First-principles data

## Rb2LiPaTe4 (P2/m)
r²SCAN+rVV10 results
m<sub>e</sub>*: 10.00 mₑ

## Al<sub>2</sub>Ir<sub>2</sub>Mn<sub>2</sub>TaTi (P-4m2, tetragonal)
DFT (r2SCAN) results
partial DOS of Ti 3d states at E<sub>F</sub> per eV and Ti atom: 0.056
partial DOS of Ta 5d states at E<sub>F</sub> per eV and Ta atom: 0.014
partial DOS of Mn 3d states at E<sub>F</sub> per eV and Mn atom: 0.13
partial DOS of Ir 5d states at E<sub>F</sub> per eV and Ir atom: 0.025
partial DOS of Al 3p states at E<sub>F</sub> per eV and Al atom: 0.005

## ZnZr<sub>2</sub>ScN (P4/mmm, tetragonal)
DFT (r2SCAN) results
mean Bader atomic volume of scandium: 11.6 Å3
mean Bader atomic volume of zirconium: 17.1 Å3
mean Bader atomic volume of zinc: 27.2 Å3
mean Bader atomic volume of nitrogen: 12.8 Å3

## InCd<sub>3</sub>La<sub>4</sub> (R-3m, rhombohedral)
DFT (r2SCAN) results
enthalpy of formation: -0.44 eV per atom

## BaAu2SiSe4 (I222)
r²SCAN+rVV10 results
enthalpy of formation: -0.84 eV per atom

## CaSb<sub>2</sub>F<sub>12</sub> (C2, monoclinic)
r²SCAN+rVV10 results
average Ca Bader charge: 1.73 e
average Sb Bader charge: 3.40 e
average F Bader charge: -0.71 e

## CaBi2O4 (Fdd2)
SOGGA results
remark: doubtful: it includes the strain energy of another functional's geometry
enthalpy of formation: -1.68 eV per atom

## rubidium disulfide (P-62m, hexagonal), hole transport
r²SCAN + spin-orbit coupling results
Seebeck coefficient at 300 K and a carrier concentration of 1e+18 cm⁻³: 736 μV/K
Seebeck coefficient at 300 K and a carrier concentration of 1e+19 cm⁻³: 538 μV/K
Seebeck coefficient at 300 K and a carrier concentration of 1e+20 cm⁻³: 344 μV/K
Seebeck coefficient at 300 K and a carrier concentration of 1e+21 cm⁻³: 171 μV/K

## L12 Rh<sub>3</sub>Zr, +3.6% (111) biaxial strain
HSE03 results
lowest ω<sub>opt</sub>(Γ) (< 0 if imaginary): 130.4 1/cm

## Sc4AuGa3 (Pmm2), neutral Sc interstitial, 32-atom cell, from the pure elements
DFT (r2SCAN) results
formation energy E<sub>f</sub>: 3.08 eV

## Ca4Pd3 (C2/m)
DFT (r2SCAN) results
bandwidth of hyperbolic dispersion: 0.00 eV
mean ε2 over 800–2500 nm (interband only, no Drude term): 22

## MgGa2Se2S2 (R-3m), N on Se's site
r²SCAN+rVV10 with HSE06 band edges results
no. of unpaired e⁻ (charge +1): 0.00
no. of unpaired e⁻ (charge 0): 1
no. of unpaired e⁻ (charge -1): 0.00

## SrEuGeSe4 (Ama2)
r²SCAN+rVV10 results
Se 4p orbital occupancy per atom: 4.7
VBM-referenced center of mass of the occupied Se 4p partial DOS: -3.52 eV

## Fe<sub>6</sub>MoTi<sub>2</sub> (R-3m, rhombohedral), (0001) surface plane
DFT (r2SCAN) results
work function Φ: 3.40 eV

## TaAu3 (P4/mmm)
DFT (r2SCAN) results
spectral reflectance R(λ) at 450 nm: 41 %
spectral reflectance R(λ) at 550 nm: 57 %
spectral reflectance R(λ) at 633 nm: 63 %
spectral reflectance R(λ) at 650 nm: 64 %

## Ti<sub>3</sub>GaN<sub>2</sub> (P6<sub>3</sub>/mmc, hexagonal)
PBEsol+DMFT at 600 K results
magnetic-ion share of the DMFT DOS at the gap edge where that share is smaller (0 if gapless or if a wide band sets the gap): 0.00 %

## HfGeSe<sub>3</sub> (Pnma, orthorhombic)
r²SCAN+rVV10 results
electron DOS mass m<sub>de</sub>: 1.9 mₑ
electron effective density of states (Nc) at 300 K: 6.4e+19 cm^-3
energy difference between the first and second conduction bands: 0.00 eV
hole effective mass: 1.4 mₑ
valence-band density-of-states effective mass: 2.7 mₑ
VB effective density of states at 300 K: 1.1e+20 cm^-3

## PbSnIn<sub>2</sub>Au<sub>8</sub>Sb<sub>4</sub> (Cmmm, orthorhombic)
hybrid DFT (HSE06) results
calculated electronic band gap: 0.00 eV

## Mn5Al (Cmmm)
DFT (r2SCAN) results
average Mn Bader charge: -0.04 e
average Al Bader charge: 0.18 e

## BiTlS<sub>4</sub> (P4/nbm, tetragonal), temperature: 900, bands: hse06, carriers: electrons, doping: 19
r²SCAN's bands fitted to HSE06's (with spin-orbit coupling) results
input bandgap (HSE06+SOC): 0.34 eV

## BaRh3Cu2 (P6/mmm)
DFT (r2SCAN) results
unscreened intraband plasma energy: 3.52 eV
minimum principal-axis bare plasma energy ħω_p,min: 2.97 eV
ħω of the lowest plasmon: 10.28 eV
plasmonic figure of merit −ε′/ε″ at 633 nm: 0.57
fraction of incident sunlight absorbed by an opaque specimen: 35 %
visible light transmittance of a 10 nm film: 24 %

## CdCoTb<sub>4</sub> (F-43m, cubic)
DFT (r2SCAN) results
absorption cross section per unit volume of a small sphere in water from 400 to 700 nm: 14 μm²/μm³
absorption cross section per unit volume of a small sphere in water from 700 to 1350 nm: 5.1 μm²/μm³

## anti-Ruddlesden–Popper Ba4As2O (I4/mmm)
GW (G₀W₀@r²SCAN) results
calculated E<sub>g</sub>^dir: 1.62 eV
Z<sub>VBM</sub>: 0.75
quasiparticle renormalization factor Z at the CBM: 0.77
calculated band gap in the presence of spin-orbit coupling: 1.54 eV
calculated spin-orbit-corrected direct band-gap energy: 1.54 eV

## trigonal ZrS<sub>2</sub>(0001) covered by MAX-phase Ti<sub>2</sub>GaN(0001)
r²SCAN+rVV10 with HSE06 band edges results
remark: this method failed a lab check: a barrier's change between two metals on one substrate
n-type Schottky barrier: 0.188 eV
p-type Schottky barrier: 1.48 eV